Ga2Zn2CaBa (P-3m1) was studied in r²SCAN, where its reflectivity at 450 nm equals 47 %, its reflectivity at 550 nm equals 55 %, its reflectivity at 633 nm equals 55 % and its reflectivity at 650 nm equals 55 %.